{"formula": "BaFeRuP2", "sg": "I-4m2", "case": "99Ru Mössbauer spectrum", "xc": "r2SCAN", "isomer shift against Ru metal (Ru) [mm/s]": -0.29, "quadrupole coupling (Ru) [mm/s]": 0.32, "field gradient Vzz (Ru) [×10²¹ V/m²]": 4.11, "field gradient's asymmetry (Ru)": 0.00}
{"formula": "tetragonal Hf2MoRu", "sg": "#123", "case": "Ru-99 Mossbauer data", "xc": "r2SCAN", "isomer shift against Ru metal (Ru) [mm/s]": -0.06, "quadrupole coupling (Ru) [mm/s]": 0.28, "field gradient Vzz (Ru) [×10²¹ V/m²]": 3.58, "field gradient's asymmetry (Ru)": 0.00}
{"formula": "WRuIr2", "sg": "Ama2", "case": "99Ru Mössbauer spectrum", "xc": "r2SCAN", "isomer shift against Ru metal (Ru) [mm/s]": -0.09, "quadrupole coupling (Ru) [mm/s]": -0.35, "field gradient Vzz (Ru) [×10²¹ V/m²]": -4.57, "field gradient's asymmetry (Ru)": 0.03}